Calculated properties

Crystal	Symmetry	Method	Result
GaNbTaC	P6_3mc	DFT-r2SCAN	field gradient Vzz (C) 0.15 ×10²¹ V/m²; field gradient's asymmetry (C) 0.00
NaLi3N4H8	I-4	DFT-r2SCAN	quadrupole coupling size (N) 3.75 MHz; highest NQR line (N) 3.57 MHz